Simulation summary

Within rev-vdW-DF2, β-germanium telluride is found to have a unit-cell volume of 214.6 Å³ and a number of atoms in the cell of 8.